Formula	Symmetry	Theory	Wavelength of the reflectance dip [nm]	Reflectivity at the dip wavelength [%]
V2Co9Zn	P4/mmm	r2SCAN	460	62
Sc4BiPTe2	P2/m	r2SCAN	550	33
Sr4AgIn3	P4/mmm	r2SCAN	500	51
Ba6RhPdIn	P312	r2SCAN	440	36
SrLaRh2N2	P-4m2	r2SCAN	600	43
ZnNiTe	R3m	r2SCAN+rVV10	430	29
TaRhIrGa	I-4m2	r2SCAN	570	50
Pd6ScO8	Fm-3m	r2SCAN	460	29
Rb2MgTlSb2	Ibam	r2SCAN+rVV10	740	25
TaVRu2	P4/mmm	r2SCAN	620	58
TaRu2Pd	P4/mmm	r2SCAN	740	56
SrLaMg2Ni	P4/mmm	r2SCAN	500	48
YTeS	Immm	r2SCAN+rVV10	450	25
Ba2Pt4AuGe3	P-4m2	r2SCAN	460	40
SrNiP	P2_13	r2SCAN	580	37
SrGa2Ge	Pnma	r2SCAN	450	53
IrZnIn2	P6_3/mmc	r2SCAN	740	40
Ba3Au2Bi2	C2/m	r2SCAN+rVV10	730	31
Ba2RhPd3As4	P-4m2	r2SCAN	440	27
Ru2AuGa3	P4/mmm	r2SCAN	410	41
AuGeTe	P21/c	r2SCAN+rVV10	670	51
Y4AsPS2	P2/m	r2SCAN	650	3
BaIrZn2Ge	P4/mmm	r2SCAN	620	36
W2RuIr	Pmma	r2SCAN	570	57
CeNi4PdH7	F-43m	r2SCAN	420	33
Sr2Au6Ga	Fm-3m	r2SCAN	670	58
ThGaAl	P-6m2	r2SCAN	480	51
Sc2HfRu3	P4/mmm	r2SCAN	700	39
Nb2Pd9Te	P4/mmm	r2SCAN	470	55
Mg3Ag4Al2	C2/m	r2SCAN	660	70
Hf3Pd7	C2/m	r2SCAN	570	47
FeCo2Pt	I-4m2	r2SCAN	430	59